DFT results

NaHClF in Pmn2_1, orthorhombic by DFT (LDA) => unit cell volume 114.3 Å³, number of atoms in the cell 8
TiNbRu2 intermetallic in Cmmm, orthorhombic by DFT (r2SCAN) => unit cell volume (Z = 4) 241.3 Å³
SiB2O5 in C2, monoclinic by DFT-PBE => unit cell volume 762.6 Å³, number of atoms in the cell 32, volume per atom 23.83 Å³
IrCuAl4 intermetallic in P4/mmm, tetragonal by DFT-PBE => unit cell volume 102.3 Å³, number of atoms in the cell 6
Sc2GaSn3 in I41/amd by r²SCAN+D3(BJ) => unit cell volume (Z = 4) 519.2 Å³
CuAu2TaTeSe3 in Cm, monoclinic by DFT (r2SCAN) => unit cell volume 430.1 Å³, number of atoms in the cell 16, volume per atom 26.88 Å³
potassium copper zirconium fluoride K2Cu3ZrF12 in C2, monoclinic by r²SCAN+U => unit cell volume 594.7 Å³, number of formula units Z 2
ordered Mg0.5Hg0.25Zn0.25Te in P-4m2, tetragonal by DFT (r2SCAN) => unit cell volume 263.0 Å³, number of atoms in the cell 8
ordered Ge0.25Si0.75O2 in R3m, rhombohedral by DFT-PBE => unit cell volume (hexagonal axes, 36 atoms) 656.3 Å³
radium strontium oxide Ra4SrO5 in I4/m, tetragonal by DFT (r2SCAN) => unit cell volume (20 atoms) 443.9 Å³
Ru4CoNiAl6 in Cmmm by DFT-PBEsol => unit cell volume 304.4 Å³, number of atoms in the cell 24
LuNi intermetallic in Pnma, orthorhombic by PET-OMat (a learned potential that was trained on PBE), at its own relaxed structure and not DFT's => unit cell volume 149.0 Å³, number of formula units Z 4, volume per atom 18.62 Å³
scandium magnesium nitride Sc3MgN in Cm, monoclinic by DFT (r2SCAN) => unit cell volume 381.4 Å³, number of formula units Z 4
La3Pd2Zn9 intermetallic in Immm, orthorhombic by DFT (r2SCAN) => unit cell volume 534.5 Å³, number of atoms in the cell 28
ordered Cd0.5Hg0.5S0.25Se0.25Te0.5 in Amm2, orthorhombic by mBEEF => unit cell volume (16 atoms) 501.6 Å³
SrYSc4Ga2Si2S2 in Cmcm, orthorhombic by DFT (r2SCAN) => unit cell volume 1021 Å³, number of atoms in the cell 48, volume per atom 21.27 Å³
HgCd4Se2Te3 in R3m, rhombohedral by DFT (r2SCAN) => unit cell volume (hexagonal axes) 981.6 Å³, number of formula units Z 3
NiAg3Al in Cm by MACE-MPA-0 (machine-learned potential) => unit cell volume (10 atoms) 160.9 Å³
C16H13BrN2O2 in P-1, triclinic by r²SCAN+rVV10 => unit cell volume 680.7 Å³, number of formula units Z 2
zinc cadmium mercury sulfide Zn3Cd2HgS6 in Pm, monoclinic by DFT-PBEsol => unit cell volume (12 atoms) 263.6 Å³
calcium lutetium nitride Ca2Lu3N4 in P-3m1, trigonal by DFT (r2SCAN) => unit cell volume 148.0 Å³, number of formula units Z 1
potassium bismuth tin oxide KBiSn2O6 in R3, rhombohedral by MACE-MPA-0 (machine-learned potential) => unit cell volume (hexagonal axes, Z = 3) 420.9 Å³, volume per atom 14.03 Å³
Hf6Co4Cu5Au intermetallic in Amm2, orthorhombic by r²SCAN+rVV10 => unit cell volume (Z = 2) 489.7 Å³
Li2CdSiS4 in I-4, tetragonal by DFT (r2SCAN) => unit cell volume (Z = 2) 333.6 Å³
CsFeSiO4 in P6_3, hexagonal by DFT-PBE => unit cell volume (14 atoms) 248.6 Å³
Ni3TeO6-type ScSbMn2O6 by DFT-PBEsol (remark: not the ground state) => unit cell volume (hexagonal axes) 344.0 Å³, number of atoms in the cell 30, volume per atom 11.47 Å³
sodium selenide NaSe in C2/m, monoclinic by hybrid DFT (HSE06) => unit cell volume 197.1 Å³, number of atoms in the cell 8
Sr2CAs2ClBr in Cm, monoclinic by OFR2 => unit cell volume (14 atoms) 401.1 Å³
Cu2CSe3 in C2, monoclinic by r²SCAN+rVV10 => unit cell volume 1407 Å³, number of formula units Z 12
tantalum gallium boride TaGaB4 in Pmmm, orthorhombic by MACE-MPA-0 (machine-learned potential) (remark: doubtful: it relaxed to a cell whose proportions differ from the given one's by over 8%) => unit cell volume (6 atoms) 56.46 Å³
Cd3ZnSeTe3 in R3m, rhombohedral by HISS => unit cell volume (hexagonal axes) 756.6 Å³, number of formula units Z 3
calcium nickel arsenide CaNiAs in I4_1md, tetragonal by r²SCAN+rVV10 => unit cell volume (12 atoms) 225.4 Å³